First-principles data

Formula; Space group; System; Theory; Remark; Result
TaMoSi; P-62m; -; HSE; -; cell volume per atom 15 Å³ per atom
CeGa; Cmcm; -; r²SCAN; -; "(ρλ)_max (worst transport axis) 33.1 ×10⁻¹⁶ Ω m²; current spin polarization -1 %"
BaSrTeSe; R3m; -; r²SCAN+rVV10; -; "formation energy relative to the convex hull 39 meV/atom; cohesive energy E_c 4.56 eV atom⁻¹; calculated density 4.91 g/cm^3; heat of formation with spin-orbit effects included -2.207 eV atom⁻¹"
CeSc3(BO3)4; R32; -; r²SCAN+U shifted to the HSE06 gap; -; "long-wavelength refractive index 1.74; ion-clamped dielectric constant 3.04; n(589 nm) 1.76; birefringence in the long-wavelength limit 0.054; Δn(589 nm) 0.056; V_d 69"
FeAu; P4/nmm; -; r²SCAN; -; "calculated density 14.07 g/cm^3; formation energy with respect to competing phases 49 meV/atom; cohesive energy E_c 3.98 eV atom⁻¹; DOS(E_F) 0.69 per eV per atom"
MnRhBi3; Cmmm; -; r²SCAN+rVV10; -; magnetic moment per atom 0.0 μB per atom
Ca3FeN3; P63/m; neutral calcium self-interstitial, 28-site supercell; r²SCAN+rVV10; -; "electronic density of states near the Fermi level (within about 0.4 eV) 0.131 states/eV per atom; total magnetic moment per cell 0.001 μ_B; largest single-site spin moment (m_max) 2.954 μ_B"
Y2Co2Se5; P-1; -; r²SCAN+rVV10; -; cell volume per atom 25 Å³ per atom
Cu3Si; I4/mmm; (001)-oriented surface, outermost layer 2 Cu, subsurface CuSi and, on the other side, outermost layer CuSi, subsurface 2 Cu; r²SCAN; -; "average surface energy 1.63 J m⁻²; isotropic part of the mean tensile surface stress 1.0 N/m"
ScInTe3; Cmc21; -; HSE; -; "computed smallest valence-to-conduction band separation at the same k-point 1.39 eV; computed band-gap energy (incl. SOC) 0.96 eV"
tetragonal PbTiO3; -; molybdenum interstitial defect, under the most favorable growth conditions for the defect; r²SCAN with HSE06 band edges; further charges may be stable; "E_form at the VBM (q = +6) -4.43 eV; E_form at the VBM (q = +5) -3.64 eV; E_form at the VBM (q = +4) -2.75 eV"
Fe6Ge2Si; P-62m; -; r²SCAN+DMFT at 600 K with a fixed double counting, paramagnetic; -; "paramagnetic DMFT band gap 0.0 eV; max. local √⟨m_z²⟩ (DMFT) 2.26 μ_B; largest dynamically screened local magnetic moment along a single axis in the paramagnetic phase (DMFT) 1.70 μ_B"